First-principles data

DFT (r2SCAN) run on lanthanum iridium silicide LaIrSi₂ (R3̄m) finished: intraband plasma frequency = 3.46 eV, rms Fermi velocity ⟨v_F²⟩^(1/2) = 5.03 ×10⁵ m/s, ρ·λ = 21.5 ×10⁻¹⁶ Ω m², lowest free-carrier plasma energy = 2.79 eV, maximum plasma energy ħω_p = 3.75 eV, electrical resistivity times electron mean free path (ρ·λ) for transport along the best axis = 18.8 ×10⁻¹⁶ Ω m²
DFT (r2SCAN) run on intermetallic VCrFeAl (F4̄3m) finished: CIELAB lightness L* = 79, color coordinate a* = -1, CIE b* = 1, C*ab = 2
DFT (r2SCAN) run on LiCu5Nb2S8 (I-4m2), (110) surface finished: surface energy = 0.47 J/m²
evGW0@r2SCAN run on ordered Rb₀.₅K₀.₅P₃ (I422) finished: calculated direct band gap = 2.318 eV
DFT (r2SCAN) run on intermetallic V₂Zn₂Ga (Cmcm) finished: DOS at the Fermi level = 0.38 per eV per atom
Boltzmann equation in PBEsol run on beryllium orthosilicate (R3̄), temperature: 300 finished: directionally averaged lattice thermal conductivity κl at room temperature from the phonon BTE with PBEsol force constants = 56.22 W/m·K, smallest principal value of the PBEsol BTE lattice thermal conductivity tensor at room temperature = 46.42 W/m·K, ratio of highest to lowest directional lattice thermal conductivity at room temperature from the Boltzmann transport equation with PBEsol = 1.63, mean frequency-normalised phonon broadening at room temperature from Boltzmann transport with the PBEsol functional = 0.30 %, coherence fraction κC/κL at room temperature (PBEsol, BTE) = 2.00 %
r2SCAN+rVV10 run on cubic Ag₂O(100) on top of TiO₂(100) (P4₂/mnm) finished: W_sep = 1.38 J/m², shortest distance across the interface = 1.81 Å, interface dipole = -1.86 eV
DFT (r2SCAN) run on intermetallic Co₃Ga₄ (C2/m) finished: E_f = -0.16 eV atom⁻¹
DFT (r2SCAN) run on Y5B2 (P-3m1) (remark: the magnetic order is undecided) finished: max. atomic moment = 0.47 μB, magnetisation μ0M = 0.12 T, absolute spin polarisation at the Fermi level = 33 %
DFT (r2SCAN) run on intermetallic Rh₆CuGa₅ (Cmmm) finished: DOS at the Fermi level = 0.24 per eV per atom
r2SCAN+rVV10 run on LaHBr₂ (P6₃/mmc) finished: magnitude of CQ(H) = 0.027 MHz, max. NQR freq. (H) = 0.020 MHz, bromine electric field gradient (Vzz) = 1.90 ×10²¹ V/m², EFG asymmetry parameter η at the Br site = 0.00, magnitude of CQ(Br) = 14.2 MHz, max. NQR freq. (Br) = 7.08 MHz
PET-OMAD-S (machine-learned potential) run on strontium lithium indium germanide SrLi₂InGe (I4mm) finished: E_f = -0.37 eV atom⁻¹